BaYFe2O5 (barium yttrium iron oxide) (space group P4/mmm, tetragonal); DFT-HSE06 (remark: not the ground state); cell volume 115.1 Å³; number of atoms in the cell 9; volume per atom 12.79 Å³
ordered In0.25Ga0.25Al0.5P (space group R3m, rhombohedral); PET-MAD-S 1.6 (machine-learned potential); conventional cell volume (hexagonal axes) 521.0 Å³; number of atoms in the cell 24
InB3P2Sb2 (space group C2); SOGGA11; volume of the unit cell (16 atoms) 282.9 Å³; volume per atom 17.68 Å³
ordered Ba0.5Sr0.5Pd2 (space group F-43m, cubic); DFT-r2SCAN; volume of the unit cell 500.4 Å³; number of atoms in the cell 24
Al2B (aluminum boride) (space group P-3m1, trigonal); DFT-r2SCAN; cell volume 75.36 Å³; number of atoms in the cell 6; volume per atom 12.56 Å³
ScCrAsO6 (space group Cc, monoclinic); r2SCAN+U; conventional cell volume 372.2 Å³; number of atoms in the cell 36; volume per atom 10.34 Å³
Cu2ZnSnS4 (copper zinc tin sulfide) (space group Pmn21, orthorhombic); DFT-PBEsol; unit cell volume (Z = 2) 310.9 Å³
InN (indium nitride) (space group P42/mnm, tetragonal); PET-OMat-S (machine-learned potential); volume of the conventional unit cell 134.7 Å³; number of formula units Z 4; volume per atom 16.84 Å³
ordered InGa0.5Al0.5O3 (space group P-6m2, hexagonal); MACE-MPA-0 (machine-learned potential); unit cell volume 116.3 Å³; number of atoms in the cell 10
Bi24V2O41 (bismuth vanadium oxide) (space group P222, orthorhombic); DFT-r2SCAN; cell volume V 1088 Å³; number of formula units Z 1
TiRu3Ge2 (space group P-3m1); DFT-r2SCAN; cell volume V 82.32 Å³; number of atoms in the cell 6
NbTi5C6 (niobium titanium carbide) (space group P-3m1, trigonal); r2SCAN+SOC; unit cell volume 124.0 Å³; number of atoms in the cell 12
Ti3MoCo2Si3 (space group Amm2); DFT-r2SCAN; conventional cell volume 242.6 Å³; number of atoms in the cell 18
GaAlN2 (gallium aluminum nitride) (space group Cm, monoclinic); DFT-PBEsol; unit cell volume 174.6 Å³; number of formula units Z 4; volume per atom 10.91 Å³
CdBe3S4 (cadmium beryllium sulfide) (space group P21, monoclinic); r2SCAN+rVV10; volume of the conventional unit cell 527.4 Å³; number of formula units Z 4
Li-Au-Ga compound Li2AuGa (space group F-43m, cubic); DFT-r2SCAN; volume of the unit cell (Z = 4) 235.1 Å³